tetragonal tungsten triselenide (WSe3) in P4/ncc, #130
functional: PBE
remark: doubtful
conventional cell volume (Z = 4): 524.8 Å³
volume per atom: 32.80 Å³

alpha-MnS in Fm-3m
functional: HSE06+D3
unit-cell volume (8 atoms): 133.8 Å³